DFT results

Cu2HgSnSe4 [Pmm2, No. 25] was studied in GGA-PBEsol, where its unit cell volume equals 194.7 Å³ and its number of formula units Z equals 1.

EuO [Fm-3m, No. 225] was studied in GGA-PBEsol, where its unit cell volume equals 122.5 Å³, its number of atoms in the cell equals 8 and its volume per atom equals 15.31 Å³.

Within MACE-MPA-0 (machine-learned potential), CdHfO3 [I4/mcm, No. 140] is found to have a volume of the unit cell of 260.6 Å³ and a number of formula units Z of 4.

Within PBEsol+U, cubic Cu3N is found to have a volume of the unit cell of 52.77 Å³ and a number of atoms in the cell of 4.

Within PET-OMat-S (machine-learned potential), Co8SiN [P-42m, No. 111] is found to have a unit cell volume (10 atoms) of 118.3 Å³.

zinc-blende ZnSe [F-43m] was studied in PET-MAD-S 1.6+D3(BJ) (machine-learned potential), where its conventional cell volume equals 178.7 Å³, its number of formula units Z equals 4 and its volume per atom equals 22.33 Å³.

Nd2Re3B6 [C2/c, No. 15] was studied in r²SCAN, where its unit cell volume (Z = 4) equals 547.8 Å³ and its volume per atom equals 12.45 Å³.

Within N12, Co2NiPtCu6 [Pm] is found to have a volume of the conventional unit cell (Z = 1) of 116.5 Å³.

CePd2In [P6_3/mmc, No. 194] was studied in PET-OMat-S (machine-learned potential), where its unit-cell volume equals 171.3 Å³ and its number of atoms in the cell equals 8.

Within r²SCAN, KPO3 [R3m, No. 160] is found to have a volume of the unit cell (hexagonal axes) of 719.5 Å³ and a number of formula units Z of 9.

B1 ZnO was studied in PET-OMAD-S (machine-learned potential), where its volume of the conventional unit cell equals 77.71 Å³, its number of atoms in the cell equals 8 and its volume per atom equals 9.714 Å³.

CsKTeCl6 [F-43m, No. 216] was studied in GGA-PBE, where its conventional cell volume equals 1178 Å³ and its number of formula units Z equals 4.

B2 YCd was studied in HSE, where its unit cell volume (2 atoms) equals 52.74 Å³.

Within GFN1-xTB (tight binding), AlGa2As3 [I-4m2, No. 119] is found to have a volume of the conventional unit cell (12 atoms) of 278.6 Å³ and a volume per atom of 23.22 Å³.

Tl3Cd2Cl7 [I4/mmm, No. 139] was studied in SevenNet-0 (machine-learned potential), where its volume of the unit cell equals 733.7 Å³, its number of formula units Z equals 2 and its volume per atom equals 30.57 Å³.

Within GGA-PBE, PdPt3Ge2Si2 [Pm] is found to have a unit cell volume (Z = 1) of 129.3 Å³.